Simulation summary

According to r²SCAN+rVV10, tetragonal CrMoBr6 in P42/m has a calculated E_g^dir of 2.22 eV.

At the DFT-HSE06 level, tetragonal RbCaSb in P4/nmm shows a calculated electronic band gap of 2.15 eV.

At the DFT-PBE level, rhombohedral K2InIO6 in R3 shows an enthalpy of formation of -1.13 eV atom⁻¹.

According to DFT-r2SCAN, rutile TiO2 has an enthalpy of formation of -3.31 eV atom⁻¹. When it is measured, the formation enthalpy is -945 kJ/mol (rutile, 298.15 K).

According to DFT-r2SCAN, MnO(OH) in Cm has a largest atomic magnetic moment of 3.21 μB, a μ_0M of 0.00 T and an energy by which FM order is favored over the best competing order of -56 meV per magnetic atom.

According to r²SCAN+U, Sr2CoO4 in Cmmm has an enthalpy of formation of -2.27 eV atom⁻¹.

At the r²SCAN+rVV10 level, KCd4Sb3 in R-3m shows a calculated electronic band gap of 0.00 eV.

At the DFT-PBEsol level, trigonal ordered Cd0.5Hg0.5Te in P3m1 shows a V/N of 34.5 A^3/atom.

At the DFT-HSE06 level, BN in Fmm2 shows a calculated electronic band gap of 4.68 eV. Experiment gives BN (hexagonal, P63/mmc) a band gap of 6.4 eV (approximate).

According to DFT-r2SCAN, nickeline (NiAs) ((0001) biaxial strain, ε = +2%) has an electron-phonon resistivity at 300 K of 16.9 uOhm cm. Measurements on unstrained NiAs (niccolite, P63/mmc) find a resistivity of 200 μΩ cm (natural mineral sample).

At the DFT-PBEsol level, the (11-20) surface of K4PtNi in R-3m (8.0 Å film) (remark: doubtful: the smearing may have much effect on the result) shows a net spin moment of 0.02 μ_B/atom.

At the DFT-r2SCAN level, Ir3Si in I4/mcm shows a photon-energy span of the hyperbolic band of 0.00 eV, a chroma in the L*a*b* color space of 3, a CIE L* of 80, an a* of 3, a yellowness (b*) of -2 and a smallest principal plasma frequency ħω_p of 2.50 eV.